Calculated properties

We ran revPBE+D3 on tetragonal Zr₂Ga [I4/mcm, #140] and found that its conventional cell volume is 233.4 Å³, its number of formula units Z is 4 and its volume per atom is 19.45 Å³. We ran r2SCAN on orthorhombic TaNbP₂ [Imm2, #44] and found that its conventional cell volume is 126.8 Å³ and its number of formula units Z is 2. When olivine MnFeSiO₄ is calculated with r2SCAN+U, the conventional cell volume is 315.8 Å³, the number of formula units Z is 4 and the volume per atom is 11.28 Å³. We ran r2SCAN+rVV10 on trigonal HgAsP₃ [P3m1, #156] and found that its conventional cell volume (Z = 1) is 116.5 Å³ and its volume per atom is 23.30 Å³. We ran MACE-MPA-0 (machine-learned potential) on orthorhombic In₂PAs [Ima2, #46] and found that its conventional cell volume is 898.8 Å³ and its number of formula units Z is 8. We ran PBEsol on chalcopyrite AgGaSe₂ and found that its conventional cell volume is 388.8 Å³ and its number of atoms in the cell is 16. When trigonal NiAuSi₂ [P3̄m1, #164] is calculated with r2SCAN, the conventional cell volume (4 atoms) is 59.20 Å³ and the volume per atom is 14.80 Å³. When Al4CO4 [Cmc21] is calculated with SCAN, the conventional cell volume is 442.1 Å³ and the number of formula units Z is 4. When tetragonal YTiNbIr₂ [I4̄m2, #119] is calculated with r2SCAN, the conventional cell volume is 198.3 Å³, the number of formula units Z is 2 and the volume per atom is 19.83 Å³. We ran rev-vdW-DF2 on rhombohedral Bi₄SSe₃Te₂ [R3m, #160] and found that its conventional cell volume (hexagonal axes, 30 atoms) is 906.7 Å³ and its volume per atom is 30.22 Å³. We ran HSE06 on tetragonal ZnAlBO₄ [I4̄, #82] and found that its conventional cell volume (Z = 2) is 142.5 Å³ and its volume per atom is 10.18 Å³. When cubic CuRh₃Al₄ [Im3̄m, #229] is calculated with PET-OMat-S (machine-learned potential), the conventional cell volume (Z = 2) is 215.7 Å³ and the volume per atom is 13.48 Å³. We ran r2SCAN on rock-salt SnS and found that its conventional cell volume is 196.1 Å³, its number of formula units Z is 4 and its volume per atom is 24.51 Å³. We ran PBEsol on cubic CuAgZn₂ [Fm3̄m, #225] and found that its conventional cell volume (16 atoms) is 220.9 Å³. When Ba2PtCuSb2 [P-6m2] is calculated with PBEsol, the conventional cell volume (6 atoms) is 171.2 Å³. When K2HfSe3 [C2/c] is calculated with r2SCAN+rVV10, the conventional cell volume (Z = 4) is 749.0 Å³. We ran LDA on RbIF [I4/mmm] and found that its conventional cell volume (12 atoms) is 329.7 Å³. We ran r2SCAN on Ca26MgF54 [Fm-3m] and found that its conventional cell volume is 4293 Å³ and its number of atoms in the cell is 324. When Cs2ZrCl6 [Fm-3m] is calculated with r2SCAN+rVV10, the conventional cell volume is 1097 Å³ and the number of atoms in the cell is 36. We ran PBEsol on orthorhombic V₁₁Mn [Immm, #71] and found that its conventional cell volume (Z = 2) is 303.7 Å³. When orthorhombic SrCaPd₂Zn [Imm2, #44] is calculated with PBEsol, the conventional cell volume (10 atoms) is 219.5 Å³. We ran r2SCAN+D4 on rhombohedral CuNbF₆ [R3̄, #148] and found that its conventional cell volume (hexagonal axes) is 320.2 Å³ and its number of formula units Z is 3. When rhombohedral BaSrF₄ [R3̄m, #166] is calculated with LDA, the conventional cell volume (hexagonal axes) is 305.1 Å³, the number of atoms in the cell is 18 and the volume per atom is 16.95 Å³. When TaNbS [P4/nmm] is calculated with r2SCAN+rVV10, the conventional cell volume is 101.3 Å³, the number of atoms in the cell is 6 and the volume per atom is 16.89 Å³.